Computed values

formula; symmetry; method; remark; result
Ni2(OH)4·H2O; P1; r2SCAN+rVV10; -; "conventional cell volume 114.4 Å³; number of formula units Z 1"
Al1 In3 Se4; P1; PET-MAD-S 1.6+D3(BJ) (machine-learned potential); -; "volume of the conventional unit cell 211.8 Å³; number of formula units Z 1"
anti-La2O3-type Mg3Sb2; -; HSE06; -; "unit cell volume 130.3 Å³; number of atoms in the cell 5"
CrS; P63/mmc; r²SCAN; "not the ground state; doubtful"; "unit cell volume (4 atoms) 66.68 Å³; volume per atom 16.67 Å³"
Ag1 Cd1 P1 S4; I-4; r²SCAN; -; "cell volume (14 atoms) 342.4 Å³; volume per atom 24.46 Å³"
cesium hexafluorogermanate; Fm-3m; LDA; -; volume of the conventional unit cell (36 atoms) 650.2 Å³
Mg4 Te5 Zn1; R3m; LDA; -; "unit cell volume (hexagonal axes) 955.2 Å³; number of formula units Z 3"
Hg1 S5 Zn4; I-4m2; rev-vdW-DF2; -; "unit cell volume 425.1 Å³; number of formula units Z 2; volume per atom 21.26 Å³"
Bi1 I1 K2 O6; Fm-3m; r²SCAN; -; "cell volume 587.6 Å³; number of formula units Z 4; volume per atom 14.69 Å³"
AlTiPt6; P4/mmm; PBEsol; -; "volume of the unit cell 117.4 Å³; number of formula units Z 1; volume per atom 14.67 Å³"
Al1 Ba1 Ga1 O4; C2; r²SCAN; -; "unit cell volume (28 atoms) 429.8 Å³; volume per atom 15.35 Å³"
Ir5 W1; Amm2; PBEsol; -; "unit cell volume 171.6 Å³; number of atoms in the cell 12"
Al1 Co1 Cu1 Zn1; Cmm2; r2SCAN+rVV10; -; "volume of the conventional unit cell 95.82 Å³; number of atoms in the cell 8"
Cu1 Zr1; P4/nmm; MEAM (force field); -; "cell volume V (4 atoms) 68.97 Å³; volume per atom 17.24 Å³"
Ag3 As1 Ca3 P2; P-62m; r2SCAN+D3(BJ); -; "conventional cell volume 358.6 Å³; number of formula units Z 2"
Al5GaPN2Sb3; Cm; r²SCAN; -; "cell volume 484.1 Å³; number of atoms in the cell 24"
Ge1 Pb1; F-43m; PBEsol; -; "cell volume (Z = 4) 252.7 Å³; volume per atom 31.59 Å³"
Nb1 Ru2 Ti1; Fm-3m; PBEsol; -; "volume of the conventional unit cell 236.8 Å³; number of formula units Z 4; volume per atom 14.80 Å³"
Bi5 Nb4 Rh5; I-4; r²SCAN; -; cell volume V (28 atoms) 612.6 Å³
P5 Pd3 Ru1; P2_1/c; r2SCAN+rVV10; -; "volume of the unit cell 1120 Å³; number of formula units Z 8"
PtAg2Cu4; R3m; r²SCAN; -; "cell volume V (hexagonal axes, Z = 3) 290.8 Å³; volume per atom 13.85 Å³"
As3 Ga3 In1 Sb1; Pm; SCAN0; -; "conventional cell volume 199.9 Å³; number of formula units Z 1"
wurtzite silver(I) iodide; -; PBE0; -; "unit-cell volume 144.9 Å³; number of atoms in the cell 4"
Ag6 Ni1; R-3m; EAM (force field); -; unit cell volume (hexagonal axes, 21 atoms) 352.7 Å³